{"compound": "ordered Ba₀.₁₈₇₅Sr₀.₇₅Ca₀.₀₆₂₅", "space_group": "No. 123", "method": "DFT-r2SCAN", "crystal binding energy relative to isolated atoms [eV per atom]": 1.85, "density ρ [g/cc]": 2.68}
{"compound": "Fe₅O₈", "space_group": "No. 12", "method": "DFT-r2SCAN", "crystal binding energy relative to isolated atoms [eV per atom]": 5.11}